DFT results

crystal  symmetry  system  method  remark  result
MgHfBi  P4/nmm  -  PET-OMat-S (machine-learned potential)  -  lowest optical phonon frequency at Γ (imaginary shown as negative) 50.95 cm^-1
MoRu7  P-6m2  calculated at 600 K  DFT (r2SCAN)  metallic, and in good metals electrons carry most of the heat; by r2SCAN, their part is 56 W/(m K) at 300 K; the lattice part leaves out scattering by electrons, so may be too high  a-axis lattice thermal conductivity 12 W/mK; κL,b 12 W/mK; lattice thermal conductivity along the c axis 18 W/mK
LaPd4Pt2  I4/mmm  -  DFT (r2SCAN)  -  CIELAB lightness 78; CIELAB a* 1; CIE b* 1; CIELAB chroma 2
C18H8N4O2  C2/m  -  r2SCAN+rVV10  -  C 2p PDOS per atom integrated over occupied states 2.6; occupied C 2p band center relative to the valence band maximum -5.20 eV; H 1s PDOS per atom integrated over occupied states 0.7; occupied H 1s band center relative to the valence band maximum -5.88 eV; O 2p PDOS per atom integrated over occupied states 4.6; occupied O 2p band center relative to the valence band maximum -3.31 eV
cubic VN(100)/orthorhombic ScAlN2(100) [wurtzite (11-20)]  -  -  r2SCAN+rVV10  -  shortest distance across the interface 1.81 Å; interface dipole (ID) -0.713 eV
YRh4B  P6/mmm  -  DFT (r2SCAN)  -  real part of the dielectric constant at a wavelength of 633 nm -7.2; imaginary part of the dielectric function at 633 nm 24
Fm-3m VN(100) on Fm-3m Mg2Ge(110)  -  -  r2SCAN+rVV10  -  shortest distance across the interface 2.19 Å; interface dipole (ID) -0.247 eV
Ba2ZnTeO6  R-3m  electrons  r2SCAN + SOC  -  absolute Seebeck coefficient S(T = 300 K) at doping level N = 1e+18 cm⁻³ -377 μV/K; absolute Seebeck coefficient S(T = 300 K) at doping level N = 1e+19 cm⁻³ -189 μV/K; absolute Seebeck coefficient S(T = 300 K) at doping level N = 1e+20 cm⁻³ -60 μV/K